Simulation summary

PbSn₄Si₃ [R3m] by HSE → volume of the unit cell (hexagonal axes) 713.1 Å³, number of atoms in the cell 24, volume per atom 29.71 Å³
RhP [Pbca] by r2SCAN+rVV10 → volume of the unit cell 235.7 Å³, number of formula units Z 8
MgHN [Ama2] by GGA-PBEsol → volume of the unit cell (Z = 4) 114.1 Å³
Nb5Si3 [I4/mcm] by BEEF-vdW → volume of the unit cell 519.0 Å³, number of formula units Z 4
In₂Sr₈Ge [C2/m] by r²SCAN → volume of the unit cell (22 atoms) 873.4 Å³
β-C₂H₂CaO₄ by r2SCAN+rVV10 → volume of the unit cell (36 atoms) 411.1 Å³
SnGeSe₂ [R3m] by GGA-PBE → volume of the unit cell (hexagonal axes) 307.8 Å³, number of formula units Z 3, volume per atom 25.65 Å³
AlHf₅ [Cmmm] by HSE → volume of the unit cell (12 atoms) 256.7 Å³
Ru₂TaTi [Pmma] by MACE-MPA-0 (machine-learned potential) → volume of the unit cell 121.4 Å³, number of formula units Z 2, volume per atom 15.17 Å³
Al₃RhNi₂ [P4/mmm] by GGA-PBE → volume of the unit cell 75.66 Å³, number of atoms in the cell 6
KBr3 [R-3m] by r2SCANh → volume of the unit cell (hexagonal axes, Z = 3) 561.2 Å³
Pb2TeSe [R-3m] by r2SCAN+rVV10 → volume of the unit cell (hexagonal axes) 378.5 Å³, number of formula units Z 3